Calculated properties

Calculations on monoclinic RuCdRbBr6 (C2) with HSE06 hybrid DFT yield a calculated direct band gap of 1.97 eV.

Calculations on tetragonal ZnAg2GeTe4 (I-42m) with HSE06 hybrid DFT yield a calculated direct band gap of 0.34 eV, a calculated band gap in the presence of spin-orbit coupling of 0.09 eV and a calculated Eg^dir (with SOC) of 0.09 eV.

With HSE06 hybrid DFT, we obtain for trigonal PdMnCl6 (P-31m) a calculated direct band gap of 1.85 eV.

With r2SCAN meta-GGA, we obtain for triclinic Ca2As2O7 (P-1) a calculated direct band gap of 4.45 eV.